Computed values

We ran r2SCAN+rVV10 on SiBiP [Pc, no. 7] and found that its formation energy is -0.1 eV/atom.
When tetragonal AgInSe<sub>2</sub> (under biaxial strain of +0.5% in the (110) plane) is calculated with HSE06, the calculated smallest direct gap is 0.952 eV, the energy relative to the unstrained cell is 0.330 meV/atom and the mean in-plane stress, positive in tension is 0.371 GPa. In experiments on unstrained AgInSe2 (I-42d), the band gap is 1.18 eV.
When the (010) surface of AgAlSeS [Cc] (ending in S over Al, from the bulk band edges) is calculated with r2SCAN, the surface electron affinity is 4.1 eV.
When La<sub>2</sub>Ag<sub>6</sub>Ga<sub>3</sub> [P-62m, no. 189] is calculated with r2SCAN, the volume is 21 Å³/atom.
We ran r2SCAN+rVV10 with HSE06 band edges on a K-for-Ba substitution in ordered BaSe<sub>0.25</sub>S<sub>0.75</sub> [Cmmm, no. 65] (Wyckoff position 4g (0.24, 0, 0)) (remark: further charges may be stable) and found that its transition level above valence band (0/-1) is 0.55 eV and its transition level below conduction band (0/-1) is 2.44 eV.
We ran r2SCAN on Pt<sub>4</sub>Cu<sub>15</sub>Au [P4/mmm, no. 123] and found that its plasma frequency is 6.16 eV, its rms Fermi velocity is 7.70 ×10⁵ m/s, its resistivity times mean free path is 10.8 ×10⁻¹⁶ Ω m², its lowest plasma frequency is 5.96 eV, its highest plasma frequency is 6.25 eV and its resistivity times mean free path along best axis is 10.4 ×10⁻¹⁶ Ω m².
We ran r2SCAN+rVV10 on CsTmS<sub>2</sub> [R-3m, no. 166] (at a temperature of 300 K) and found that its lattice thermal conductivity within one 100 nm grain (a) is 3.5 W/(m K), its lattice thermal conductivity within one 100 nm grain (b) is 3.5 W/(m K) and its lattice thermal conductivity within one 100 nm grain (c) is 1.9 W/(m K).
We ran r2SCAN+rVV10 shifted to the HSE06 gap on C13H15N5O2S [P-1] and found that its refractive index at 589 nm (at 49° from b) is 1.53, its refractive index at 589 nm (at 44° from c) is 1.92 and its refractive index at 589 nm (at 35° from a) is 2.06.
When YMgCo<sub>4</sub> [F-43m, no. 216] is calculated with r2SCAN, the absorption of a small sphere in water (400 to 700 nm) is 19 μm²/μm³ and the absorption of a small sphere in water (700 to 1350 nm) is 3.9 μm²/μm³.
We ran r2SCAN+rVV10 on F-43m ScPdSb(100) on Fm-3m BaS(100) and found that its work of separation is 1.16 J/m², its shortest distance across is 2.72 Å and its interface dipole is 2.14 eV.
We ran r2SCAN+rVV10 on BaLaAgTe2S [Cmcm] and found that its gap slope with pressure is -61.2 meV/GPa, its calculated gap slope with log volume is 2.73 eV, its calculated least direct gap slope with log volume is 1.68 eV and its hydrostatic bulk modulus is 44.6 GPa.
We ran r2SCAN on Y<sub>3</sub>HfNi<sub>8</sub> [R3m, no. 160] and found that its plasma frequency is 2.71 eV, its rms Fermi velocity is 2.69 ×10⁵ m/s, its resistivity times mean free path is 19.2 ×10⁻¹⁶ Ω m², its lowest plasma frequency is 2.48 eV, its highest plasma frequency is 2.82 eV and its resistivity times mean free path along best axis is 17.9 ×10⁻¹⁶ Ω m².
When MgGeO<sub>3</sub> [C2/m, no. 12] is calculated with MN12-L (remark: doubtful), the hole mass (harmonic mean over directions) is 1.151 m_e.
When AgFeP<sub>2</sub>O<sub>7</sub> [P2<sub>1</sub>/c, no. 14] is calculated with r2SCAN+U, the bulk over shear modulus is 2.16, the longitudinal sound speed is 5.95 km/s, the transverse sound speed is 3.18 km/s, the mean sound speed is 3.55 km/s, the Debye temperature is 463 K and the minimum lattice thermal conductivity is 1.3 W/(m K).
We ran r2SCAN on V<sub>5</sub>Mn<sub>6</sub>Ge [Cmmm, no. 65] and found that its mean Bader basin volume (V) is 11.7 Å³, its mean Bader basin volume (Mn) is 14.2 Å³ and its mean Bader basin volume (Ge) is 17.7 Å³.
We ran r2SCAN+rVV10 on C<sub>14</sub>H<sub>8</sub>Cl<sub>2</sub>N<sub>4</sub> [P2<sub>1</sub>/c, no. 14] and found that its mean Bader charge (C) is 0.16 e, its mean Bader charge (H) is 0.08 e, its mean Bader charge (N) is -0.60 e and its mean Bader charge (Cl) is -0.24 e.